Zr₂PdAl₃ in P6₃/mmc, #194 / r2SCAN meta-GGA / energy above hull (E_hull): 0.0 meV/atom / cohesive energy per atom: 5.13 eV/atom / D(EF): 0.50 per eV per atom / band value of the electronic specific heat coefficient: 7.02 mJ/(mol K²) / crystallographic density Dx: 5.91 g/cm³